First-principles data

[r²SCAN+SOC] V3P (Pm-3n): unit-cell volume (Z = 2) = 97.32 Å³